PET-OMAD-S (machine-learned potential) predicts that CaZn5 [No. 191] has a ΔEf of -0.25 eV/atom. As measured, CaZn5 (P6/mmm) has a formation enthalpy of -138.1 kJ/mol (ξ). r2SCAN+D3(BJ) predicts that niobium oxydiiodide [No. 5] has a ΔEf of -1.63 eV/atom. PET-OMAD-S (machine-learned potential) predicts that Ta2RuAg [No. 139] has a ΔEf of 0.07 eV/atom. r2SCAN+U predicts that scandium chromite [No. 148] has a ΔEf of -3.12 eV/atom. r2SCAN+rVV10 predicts that Cs4UO5 [No. 79] has a ΔEf of -2.42 eV/atom. r2SCAN gives SrPd3H [No. 99] a ΔEf of -0.40 eV/atom. r2SCAN+rVV10 gives CrO(OH) [Cmc21] a ΔEf of -1.96 eV/atom. When Cr2O3(H2O) (phase not stated) is measured, the formation enthalpy is -360 kcal/mol (298 K). PBE predicts that NaMn3O6 [C2/m] has a ΔEf of -1.72 eV/atom.